Simulation summary

Formula & Symmetry & Case & Method & Remark & Result & observed \\
\hline
V$_{12}$Zn$_{3}$Ga & Pmmm, No. 47 & - & r2SCAN meta-GGA & - & states at the Fermi level 1.00 per eV per atom & - \\
HfZr$_{4}$C$_{4}$ (31$\bar{2}$) & C2/m, No. 12 & - & r2SCAN meta-GGA & - & work function 3.37 eV & - \\
Mg$_{4}$PtZn$_{2}$ & R$\bar{3}$m, No. 166 & - & r2SCAN meta-GGA & - & colour CIELAB (L*) 89; colour CIELAB (a*) -1; colour CIELAB (b*) 2; colour CIELAB (C*) 2 & - \\
Nd$_{3}$CoAlS$_{7}$ & P6$_{3}$, No. 173 & - & HSE06 hybrid DFT & 4f levels left out & calculated least direct gap 2.03 eV & - \\
C20H44Li2N4 & P-1 & H vacancy, site 2i at 0.46 0.12 0.08 & r2SCAN+rVV10 with HSE06 band edges & further charges may be stable & transition level above valence band (0/-1) 2.52 eV; transition level below conduction band (0/-1) 1.82 eV & - \\
Hf$_{4}$CuC$_{2}$ & Cmcm, No. 63 & - & r2SCAN meta-GGA & - & states at Fermi level with spin-orbit coupling 0.40 per eV per atom; cohesive energy with spin-orbit coupling 6.87 eV/atom & - \\
scacchite (MnCl2) & R-3m & - & r2SCAN+U+rVV10 & without LO-TO splitting & top optical phonon 256 cm⁻¹ & highest zone-centre phonon = 234.5 cm⁻¹ (298 K, A1g mode, Raman) \\
LuTeI & P3m1 & - & r2SCAN+rVV10 shifted to the HSE06 gap & - & refractive index at 589 nm (across c) 2.75; refractive index at 589 nm (along c) 2.50 & - \\
LiFeI$_{4}$ & I$\bar{4}$, No. 82 & - & PET-OMat-S (machine-learned potential) & not the ground state & elastic constant C44 3.46 GPa; Poisson's ratio (Hill average) 0.229; longitudinal speed of sound in a polycrystal 1.321 km/s; transverse speed of sound in a polycrystal 0.783 km/s; elastic Debye temperature 73.53 K & - \\
AlBN$_{2}$ & P$\bar{4}$m2, No. 115 & biaxially strained by +1% in the (001) plane & HSE06+BSE & - & refractive index at 589 nm with excitons 2.137 & - \\
Y3GaTe2 & Immm & - & r2SCAN+rVV10 & - & interband ε2 (0.5 eV) 28; interband ε2 (0.75 eV) 21; interband ε2 (1 eV) 17; interband ε2 (1.25 eV) 16; interband ε2 (1.5 eV) 13; interband ε2 (2 eV) 9.6 & - \\
L21 HfPd$_{2}$Sn & - & biaxially strained by +1.6% in the (001) plane & DFT-LDA & - & volume 16.8 Å³ per atom & - \\